DFT results

| Formula | Space group | Method | Result |
|---|---|---|---|
| 3C-SiC | F4̄3m | MS2 | volume of the unit cell 82.43 Å³; number of formula units Z 4 |
| V₄Co₃Os | Im3̄m | DFT (LDA) | volume of the unit cell 189.3 Å³; number of formula units Z 2 |
| WPtSi | Cmcm | DFT-r2SCAN | volume of the unit cell (12 atoms) 178.4 Å³; volume per atom 14.87 Å³ |
| In₄Al₂AsSb₅ | C2 | MACE-MPA-0 (machine-learned potential) | volume of the unit cell 781.8 Å³; number of atoms in the cell 24; volume per atom 32.58 Å³ |
| RuOF₂ | Pm | r2SCAN+rVV10 | volume of the unit cell (8 atoms) 96.80 Å³; volume per atom 12.10 Å³ |
| PbFCl-type NdSF | - | DFT-PBEsol | volume of the unit cell (Z = 2) 102.9 Å³ |
| KU₂O₆ | Fm3̄m | DFT-r2SCAN | volume of the unit cell (36 atoms) 604.1 Å³ |
| Mg2HfSbO6 | R3 | SevenNet-0 (machine-learned potential) | volume of the unit cell (hexagonal axes, 30 atoms) 360.9 Å³ |
| Y3Se2 | R-3c | r2SCAN+D3(BJ)-ATM | volume of the unit cell (hexagonal axes, 30 atoms) 810.0 Å³ |
| BaSrMgB2S6 | Cm | PET-MAD-S 1.6 (machine-learned potential) | volume of the unit cell (Z = 2) 481.3 Å³ |
| BaFe₂HfO₆ | P4/mmm | DFT-PBEsol | volume of the unit cell 104.7 Å³; number of formula units Z 1 |
| GdLu₃S₆ | P2₁/m | DFT-r2SCAN | volume of the unit cell (20 atoms) 444.0 Å³ |
| Nb₂TiSiC₄ | P3m1 | PET-OMAD-S (machine-learned potential) | volume of the unit cell (8 atoms) 102.6 Å³; volume per atom 12.83 Å³ |
| PtS₂ | P6₃mc | PET-MAD-S 1.6+D3(BJ) (machine-learned potential) | volume of the unit cell 113.4 Å³; number of formula units Z 2 |
| LaZrNO₂ | I2₁2₁2₁ | DFT-PBEsol | volume of the unit cell (20 atoms) 277.9 Å³ |
| Hf8O15F2 | P-1 | DFT-r2SCAN | volume of the unit cell (50 atoms) 574.0 Å³ |
| Zn2HfO4 | C2/m | DFT-HSE06 | volume of the unit cell (14 atoms) 180.7 Å³ |
| stannite-type CuZn₂InSe₄ | - | DFT (LDA) | volume of the unit cell 363.4 Å³; number of formula units Z 2; volume per atom 22.71 Å³ |
| 413 MAX phase Ti₄AlN₃ | - | r2SCAN-L | volume of the unit cell 180.4 Å³; number of atoms in the cell 16; volume per atom 11.27 Å³ |
| YHf₂NbO₈ | I4̄ | DFT-HSE06 | volume of the unit cell 277.5 Å³; number of atoms in the cell 24 |
| K₂PdTe₂ | Immm | PET-OMat-S (machine-learned potential) | volume of the unit cell 334.7 Å³; number of atoms in the cell 10 |
| Ta₃V₂B₃ | P6₃/mcm | DFT-PBE | volume of the unit cell 194.2 Å³; number of atoms in the cell 16 |
| PrNi | Cmcm | vdW-DF2 | volume of the unit cell (8 atoms) 194.3 Å³ |
| LiMnO4 | Cmcm | DFT-PBEsol | volume of the unit cell 286.5 Å³; number of atoms in the cell 24; volume per atom 11.94 Å³ |